Calculated properties

Crystal & Space group & Method & Shortest Hg–neighbor distance in the first coordination shell [Å] & First-shell Hg bond distance (max.) [Å] \\
\hline
Cd₂HgZnSe₄ & No. 8 & HSE & 2.651 & 2.667 \\